At the MACE-MPA-0 (machine-learned potential) level, rhombohedral PbTiO3 in R3m shows a unit-cell volume (hexagonal axes, 15 atoms) of 195.3 Å³. At the MS-B86bl level, hexagonal Mo4AgGeC2 in P-6m2 shows a unit-cell volume (8 atoms) of 108.8 Å³. At the r2SCAN meta-GGA level, orthorhombic Y2RuB6 in Pbam shows a unit-cell volume (Z = 4) of 385.6 Å³ and a volume per atom of 10.71 Å³. At the TM level, In5Sn3 in P4/mmm shows a unit-cell volume of 201.9 Å³, a number of atoms in the cell of 8 and a volume per atom of 25.23 Å³. At the DFT (PBEsol) level, tetragonal Cs2Ba2BiSb in P-4m2 shows a unit-cell volume (Z = 2) of 614.9 Å³. According to optB88-vdW, InNbS4 in P-6m2 has a unit-cell volume of 128.7 Å³ and a number of formula units Z of 1. According to SevenNet-0 (machine-learned potential), tetragonal ordered Ba0.5Sr0.5Hf0.5Ti0.5O3 in I-4 has a unit-cell volume of 271.2 Å³ and a number of atoms in the cell of 20. According to DFT (PBE), cubic Cr3Fe in Fm-3m (remark: not the ground state) has a unit-cell volume (16 atoms) of 182.9 Å³. According to PET-MAD-S 1.6 (machine-learned potential), monoclinic La5TlSe2S2 in Cm has a unit-cell volume (20 atoms) of 566.5 Å³. According to DFT (PBE), NdMg3 in Fm-3m has a unit-cell volume (Z = 4) of 408.2 Å³. According to DFT (PBE), monoclinic CdCrTe2 in Cm (remark: not the ground state) has a unit-cell volume of 266.3 Å³ and a number of formula units Z of 2. According to DFT (PBEsol), orthorhombic Sr2HgAsSb in Cmc21 has a unit-cell volume (Z = 4) of 601.7 Å³.